crystal; space group; theory; ε′(633 nm); optical dielectric constant (imaginary part, 633 nm)
NbRhIrZn intermetallic; F-43m; DFT-r2SCAN; 16; 23